Computed values

We ran r²SCAN on NbMnSi (P-62m) and found that its interband part of Im ε(ω) at a photon energy of 0.5 eV is 70, its interband part of Im ε(ω) at a photon energy of 0.75 eV is 42, its interband part of Im ε(ω) at a photon energy of 1 eV is 41, its interband part of Im ε(ω) at a photon energy of 1.25 eV is 33, its interband part of Im ε(ω) at a photon energy of 1.5 eV is 24 and its interband part of Im ε(ω) at a photon energy of 2 eV is 22.
When Yb2In3Ga (P3m1) is calculated with r²SCAN, the interband part of Im ε(ω) at a photon energy of 3 eV is 18 and the interband part of Im ε(ω) at a photon energy of 5 eV is 5.0.
When ZrTa2AlC2 (P63/mmc) is calculated with r²SCAN, the interband part of Im ε(ω) at a photon energy of 0.5 eV is 21, the interband part of Im ε(ω) at a photon energy of 0.75 eV is 23, the interband part of Im ε(ω) at a photon energy of 1 eV is 22, the interband part of Im ε(ω) at a photon energy of 1.25 eV is 22, the interband part of Im ε(ω) at a photon energy of 1.5 eV is 26 and the interband part of Im ε(ω) at a photon energy of 2 eV is 19.
When EuMgCdTl (F-43m) is calculated with r²SCAN, the interband part of Im ε(ω) at a photon energy of 0.5 eV is 43, the interband part of Im ε(ω) at a photon energy of 0.75 eV is 51, the interband part of Im ε(ω) at a photon energy of 1 eV is 44, the interband part of Im ε(ω) at a photon energy of 1.25 eV is 56, the interband part of Im ε(ω) at a photon energy of 1.5 eV is 36 and the interband part of Im ε(ω) at a photon energy of 2 eV is 15.
When FeRu2O6 (P42/mnm) is calculated with r2SCAN+U, the interband part of Im ε(ω) at a photon energy of 3 eV is 8.2 and the interband part of Im ε(ω) at a photon energy of 5 eV is 5.2.
When YPt2Zn9 (I41/amd) is calculated with r²SCAN, the interband part of Im ε(ω) at a photon energy of 0.5 eV is 143, the interband part of Im ε(ω) at a photon energy of 0.75 eV is 68, the interband part of Im ε(ω) at a photon energy of 1 eV is 43, the interband part of Im ε(ω) at a photon energy of 1.25 eV is 32, the interband part of Im ε(ω) at a photon energy of 1.5 eV is 29 and the interband part of Im ε(ω) at a photon energy of 2 eV is 23.
We ran r²SCAN on Hf5TaC4 (C2/m) and found that its interband part of Im ε(ω) at a photon energy of 3 eV is 9.8 and its interband part of Im ε(ω) at a photon energy of 5 eV is 8.1.
We ran r²SCAN on La3Ni7B2 (R-3m) and found that its interband part of Im ε(ω) at a photon energy of 3 eV is 15 and its interband part of Im ε(ω) at a photon energy of 5 eV is 9.5.
We ran r2SCAN+rVV10 on Y6Au2TeSe3 (C2/m) and found that its interband part of Im ε(ω) at a photon energy of 3 eV is 4.5 and its interband part of Im ε(ω) at a photon energy of 5 eV is 8.0.
When CaRh6As4 (P-6m2) is calculated with r²SCAN, the interband part of Im ε(ω) at a photon energy of 0.5 eV is 41, the interband part of Im ε(ω) at a photon energy of 0.75 eV is 34, the interband part of Im ε(ω) at a photon energy of 1 eV is 21, the interband part of Im ε(ω) at a photon energy of 1.25 eV is 23, the interband part of Im ε(ω) at a photon energy of 1.5 eV is 20 and the interband part of Im ε(ω) at a photon energy of 2 eV is 20.
We ran r²SCAN on Sc2Ni4Zn5 (Fmmm) and found that its interband part of Im ε(ω) at a photon energy of 0.5 eV is 80, its interband part of Im ε(ω) at a photon energy of 0.75 eV is 43, its interband part of Im ε(ω) at a photon energy of 1 eV is 31, its interband part of Im ε(ω) at a photon energy of 1.25 eV is 25, its interband part of Im ε(ω) at a photon energy of 1.5 eV is 20 and its interband part of Im ε(ω) at a photon energy of 2 eV is 17.
We ran r²SCAN on Mo2FeNi (P4/mmm) and found that its interband part of Im ε(ω) at a photon energy of 3 eV is 24 and its interband part of Im ε(ω) at a photon energy of 5 eV is 11.
When Ca2Cu4GeSi (P-3m1) is calculated with r²SCAN, the interband part of Im ε(ω) at a photon energy of 0.5 eV is 22, the interband part of Im ε(ω) at a photon energy of 0.75 eV is 16, the interband part of Im ε(ω) at a photon energy of 1 eV is 9.7, the interband part of Im ε(ω) at a photon energy of 1.25 eV is 11, the interband part of Im ε(ω) at a photon energy of 1.5 eV is 14 and the interband part of Im ε(ω) at a photon energy of 2 eV is 11.
We ran r²SCAN on LaMgRh4 (F-43m) and found that its interband part of Im ε(ω) at a photon energy of 0.5 eV is 71, its interband part of Im ε(ω) at a photon energy of 0.75 eV is 80, its interband part of Im ε(ω) at a photon energy of 1 eV is 70, its interband part of Im ε(ω) at a photon energy of 1.25 eV is 52, its interband part of Im ε(ω) at a photon energy of 1.5 eV is 25 and its interband part of Im ε(ω) at a photon energy of 2 eV is 19.
When YScNiPt (F-43m) is calculated with r²SCAN, the interband part of Im ε(ω) at a photon energy of 3 eV is 8.3 and the interband part of Im ε(ω) at a photon energy of 5 eV is 8.9.
We ran r²SCAN on Y4Pd2Ga5 (P2/m) and found that its interband part of Im ε(ω) at a photon energy of 0.5 eV is 87, its interband part of Im ε(ω) at a photon energy of 0.75 eV is 53, its interband part of Im ε(ω) at a photon energy of 1 eV is 38, its interband part of Im ε(ω) at a photon energy of 1.25 eV is 30, its interband part of Im ε(ω) at a photon energy of 1.5 eV is 25 and its interband part of Im ε(ω) at a photon energy of 2 eV is 15.